Within DFT (PBE), Ni3In2 in R-3m is found to have a unit cell volume (hexagonal axes) of 469.3 Å³, a number of formula units Z of 6 and a volume per atom of 15.64 Å³.